* YBi2S4Cl [C2/m]: vdW-DF3-opt1 electron effective mass m* 0.24 m_0
* XeF2 [I4/mmm], +1.5% uniaxial strain along [001], other dimensions held: rVV10 electron effective mass m* 1.28 m_0
* PbTiO3 (lead titanate) [Imma]: r²SCAN electron effective mass m* 0.77 m_0
* Li2ZnGeBr6 [P1]: r²SCAN+rVV10 electron effective mass m* 0.95 m_0
* CuYCaTe3 [Cmcm]: r²SCAN+rVV10 electron effective mass m* 0.61 m_0
* MnSr2S2F2 [P-4m2]: r²SCAN electron effective mass m* 1.20 m_0
* Mg2NaRbAs2 [P4mm]: r²SCAN+rVV10 electron effective mass m* 0.18 m_0
* La2SiO5 [C2/c], +3% biaxial strain in the (001) plane, other dimensions held: GGA-PBEsol electron effective mass m* 0.68 m_0
* Cd4Na3KF12 [Im-3]: r²SCAN electron effective mass m* 0.51 m_0
* K6Cl5F [C2/m]: r²SCAN+rVV10 electron effective mass m* 0.47 m_0
* Ca5Si2As6 [Pbam]: r²SCAN electron effective mass m* 0.18 m_0
* N-niobium pentoxide: r²SCAN electron effective mass m* 0.69 m_0 [expt.: Nb2O5 (phase not stated): electron mass 3 m_e (density-of-states)]
* CaOF [C2/m]: LDA electron effective mass m* 1.30 m_0
* ZnSe2O5 (zinc diselenite) [Pbcn]: r²SCAN electron effective mass m* 1.50 m_0
* TcFrO4 [I4_1/amd]: r²SCAN electron effective mass m* 3.30 m_0
* CrNaRb2I6 [C2/m]: r²SCAN+U+rVV10 electron effective mass m* 7.70 m_0